Simulation summary

trigonal ScTiSbO6 (P-31c, No. 163), Sb-on-Ti antisite defect (Sb(Ti)) by r²SCAN with HSE06 band edges (remark: further charges may be stable) → number of unpaired electrons (q = +1) 0.00, number of unpaired electrons (q = 0) 1
hexagonal Ta3VB8 (P6/mmm, No. 191) by r2SCAN → ε2^inter(0.5 eV) 115, ε2^inter(0.75 eV) 55, ε2^inter(1 eV) 38, ε2^inter(1.25 eV) 30, ε2^inter(1.5 eV) 23, ε2^inter(2 eV) 17